DFT results

At the r2SCAN meta-GGA level, PdGeTeO6 (space group #5) shows a unit cell volume of 210.4 Å³ and a number of formula units Z of 2.